Calculated properties

According to r2SCAN, amorphous SiO2/predominantly crystalline HfO2 with an oxide layer of 75% cerium and 25% strontium (remark: a learned potential made the glass) has a Vth change of -0.599 V, an increase in total thickness (Δd) of 2.842 Å and an energy relative to the crystalline oxide, normalised per cation of 0.130 eV. According to r2SCAN, amorphous SiO2/predominantly crystalline HfO2 with an oxide layer of actinium at 10.9×10¹⁴ cations/cm² (remark: a learned potential made the glass; this method failed its lab check) has a Vth change of -0.761 V, an increase in total thickness (Δd) of 4.992 Å and an energy relative to the crystalline oxide, normalised per cation of -0.543 eV. At the r2SCAN level, amorphous SiO2/HfO2 with an oxide layer of 75% Ge and 25% Eu (remark: a learned potential made the glass) shows a Vth change of -0.130 V, an increase in total thickness (Δd) of 2.66 Å and an energy relative to the crystalline oxide, normalised per cation of 0.190 eV.